Computed values

Compound; Space group; Method; Result
SrMgSnSe4; Fdd2; vdW-DF3-opt2; "unit-cell volume 6402 Å³; number of formula units Z 32"
A15 Zr3Sn; Pm-3n; DFT-LDA; unit cell volume (Z = 2) 169.2 Å³
B; Pnnm; r²SCAN; unit cell volume (28 atoms) 195.4 Å³
IrTiSi2; Pmn2_1; GGA-PBE; "unit cell volume (Z = 2) 114.2 Å³; volume per atom 14.27 Å³"